As4Ga3In in P-43m was studied in RPBE, where its unit cell volume equals 208.1 Å³, its number of formula units Z equals 1 and its volume per atom equals 26.02 Å³. BaGe3Sr in Cmmm was studied in r2SCAN, where its unit cell volume (20 atoms) equals 620.4 Å³ and its volume per atom equals 31.02 Å³. Within PBEsol, GeSi8Sn3 in Cm is found to have a unit cell volume (Z = 2) of 602.1 Å³ and a volume per atom of 25.09 Å³. ordered Mg0.75Zn0.25Ga in Immm was studied in PBEsol, where its unit cell volume equals 293.4 Å³ and its number of atoms in the cell equals 16. Within r2SCAN, AlLaMgPt in C2/m is found to have a unit cell volume (Z = 4) of 357.8 Å³. Within PET-OMat-S+D3(BJ) (machine-learned potential), Y2S2Se in P-3m1 is found to have a unit cell volume (Z = 1) of 160.4 Å³. Within r2SCAN, AlBaLiSb2 in I-4m2 is found to have a unit cell volume (Z = 2) of 281.7 Å³. Within r2SCAN+rVV10, CuNbZr2 in P4/nmm is found to have a unit cell volume (8 atoms) of 150.5 Å³ and a volume per atom of 18.81 Å³.